Computed values

1. cotunnite-type ZrO2: r2SCANh unit cell volume (Z = 4) 120.5 Å³
2. MgPt2Al (I4/mmm): optB88-vdW unit-cell volume 120.8 Å³, number of atoms in the cell 8
3. Li3AgBr4 (Pm-3m): GGA-PBEsol volume of the conventional unit cell (8 atoms) 169.5 Å³
4. MoSi4C5 (R3m): GFN1-xTB (tight binding) volume of the conventional unit cell (hexagonal axes) 355.4 Å³, number of formula units Z 3